* PdCoPt4 in Pmmm: SevenNet-l3i5 (machine-learned potential) conventional cell volume 89.60 Å³, number of atoms in the cell 6
* antimony arsenide in R3m: r2SCAN volume of the unit cell (hexagonal axes, Z = 3) 160.3 Å³
* wurtzite indium arsenide: PBE unit-cell volume 117.9 Å³, number of atoms in the cell 4, volume per atom 29.48 Å³
* Mg2HfZrN4 in P2/m: HSE06 volume of the unit cell 90.27 Å³, number of formula units Z 1